We ran DFT (r2SCAN) on Ca2LaNi3Pt6 [R-3m] and found that its electrons per atom (filled shells, Pt 5d) is 9.1 and its band centre from the Fermi level (filled shells, Pt 5d) is -3.53 eV.

We ran DFT-PBEsol on orthorhombic Ni2Co3AgTa2 [#65] and found that its formation energy is -0.15 eV per atom.

We ran r2SCAN + SOC on orthorhombic Ag2AcBS4 [#23] and found that its valence spin splitting is 0.00 meV, its valence spin splitting coefficient α is 0.06 eV Å, its conduction spin splitting is 2 meV and its conduction spin splitting coefficient α is 0.09 eV Å.

When BiAuO3 [Pnma] is calculated with r2SCAN+rVV10, the layer thickness between outermost nuclei is 1.44 Å, the layer spacing in the crystal is 3.73 Å and the shortest contact between layers is 2.70 Å.

We ran r2SCAN+rVV10 with HSE06 band edges on orthorhombic SrZrO3(010) on top of monoclinic As2Se3(010) and found that its valence offset (film less substrate) is -0.90 eV and its conduction offset (film less substrate) is 2.44 eV.

We ran r2SCAN+rVV10 on monoclinic CdTlAsTe3 [#11] and found that its energy above hull is 28 meV/atom, its cohesive energy is 2.61 eV/atom, its density is 6.86 g/cm³ and its formation energy with spin-orbit coupling is -0.214 eV/atom.

We ran DFT (r2SCAN) on a neutral Zn vacancy in Lu2AgZn [Fm-3m] (Zn-rich) and found that its formation energy is 1.52 eV.

When the (C(O)–Hf(In)) defect complex in bixbyite In2O3 [#206] is calculated with hybrid DFT (HSE06) (remark: C_O–Hf_In(+2) has rearranged away from the named sites), the metastable transition level above valence band (+3/+2) is 1.91 eV, the metastable transition level below conduction band (+3/+2) is 0.70 eV, the metastable transition level above valence band (+2/+1) is 2.59 eV and the metastable transition level below conduction band (+2/+1) is 0.01 eV.

When tetragonal NbKO3 [#99] (uniaxial [001] strain of -2%) is calculated with HLE16, the mean electronic relative permittivity is 5.817, the long-wavelength refractive index (mean over directions) is 2.412 and the birefringence (extraordinary less ordinary index) is -0.268. In the lab, unstrained NbKO3 (Amm2) shows an electronic permittivity of 4.69 and a refractive index of 2.3. In the lab, unstrained NbKO3 (orthorhombic, Amm2) shows a size of the birefringence of 0.1789 (single crystal, at 532 nm).

We ran DFT (r2SCAN) on trigonal Sn2Pb2Au3Mn [#164] and found that its bulk modulus is 72 GPa.

We ran r2SCAN+rVV10 on CaBi2O(BO3)2 [Pnma] and found that its density is 6.55 g/cm³, its energy above competing phases is -8 meV/atom and its cohesive energy is 5.63 eV/atom.

When trigonal Ga4In2PAs5 [#156] is calculated with HISS, the calculated band gap is 1.24 eV.

When Rb3U3TiS8 [R-3m] is calculated with r2SCAN+rVV10, the electrons per atom (filled shells, Rb 4p) is 6.0, the band centre from the Fermi level (filled shells, Rb 4p) is -12.26 eV, the electrons per atom (filled shells, U 6d) is 2.2, the electrons per atom (filled shells, U 5f) is 3.0, the band centre from the Fermi level (filled shells, U 5f) is -0.90 eV and the electrons per atom (filled shells, Ti 3d) is 2.6.

When triclinic K2Sb2SSe3 [#1] (under 6 GPa) is calculated with DFT-PBEsol, the hole mass (harmonic mean over directions) is 0.438 m_e.

We ran r2SCAN + SOC on orthorhombic PtNi14Ge [#38] and found that its spin magnetisation is 0.64 T.

When tetragonal SnMgAg2S4 [#111] is calculated with HSE06 + SOC, the undoped conductivity over relaxation time (900 K) is 0.00042 ×10¹⁸ per Ω m s.